Calculated properties

## Ag2Se2Sr in P-3m1
r2SCAN+rVV10 results
phonon free energy at 50 K: 18 meV per atom
phonon free energy at 100 K: 10 meV per atom
phonon free energy at 200 K: -20 meV per atom
phonon free energy at 298 K: -62 meV per atom
phonon free energy at 600 K: -236 meV per atom
phonon free energy at 1000 K: -525 meV per atom

## KLiTe in P4/nmm
r2SCAN+rVV10 results
phonon free energy at 50 K: 28 meV per atom
phonon free energy at 100 K: 23 meV per atom
phonon free energy at 200 K: 0.0 meV per atom
phonon free energy at 298 K: -34 meV per atom
phonon free energy at 600 K: -180 meV per atom
phonon free energy at 1000 K: -433 meV per atom

## As3Ba2Cd2 in C2/m
r2SCAN+rVV10 results
phonon free energy at 50 K: 20 meV per atom
phonon free energy at 100 K: 13 meV per atom
phonon free energy at 200 K: -15 meV per atom
phonon free energy at 298 K: -54 meV per atom
phonon free energy at 600 K: -219 meV per atom
phonon free energy at 1000 K: -498 meV per atom

## SbO2F in C2/c
r2SCAN results
phonon free energy at 50 K: 68 meV per atom
phonon free energy at 100 K: 67 meV per atom
phonon free energy at 200 K: 59 meV per atom
phonon free energy at 298 K: 43 meV per atom
phonon free energy at 600 K: -42 meV per atom
phonon free energy at 1000 K: -209 meV per atom

## BiCs2Na in P63/mmc
r2SCAN+rVV10 results
phonon free energy at 50 K: 10 meV per atom
phonon free energy at 100 K: -2 meV per atom
phonon free energy at 200 K: -43 meV per atom
phonon free energy at 298 K: -95 meV per atom
phonon free energy at 600 K: -300 meV per atom
phonon free energy at 1000 K: -633 meV per atom

## NaAlP2S6 in Fdd2
r2SCAN results
phonon free energy at 50 K: 51 meV per atom
phonon free energy at 100 K: 48 meV per atom
phonon free energy at 200 K: 35 meV per atom
phonon free energy at 298 K: 13 meV per atom
phonon free energy at 600 K: -94 meV per atom
phonon free energy at 1000 K: -294 meV per atom

## CoNb4Ni in I422
r2SCAN results
phonon free energy at 50 K: 33 meV per atom
phonon free energy at 100 K: 30 meV per atom
phonon free energy at 200 K: 13 meV per atom
phonon free energy at 298 K: -14 meV per atom
phonon free energy at 600 K: -141 meV per atom
phonon free energy at 1000 K: -368 meV per atom

## SeTi2 in Pnma
r2SCAN results
phonon free energy at 50 K: 39 meV per atom
phonon free energy at 100 K: 37 meV per atom
phonon free energy at 200 K: 24 meV per atom
phonon free energy at 298 K: 1 meV per atom
phonon free energy at 600 K: -113 meV per atom
phonon free energy at 1000 K: -322 meV per atom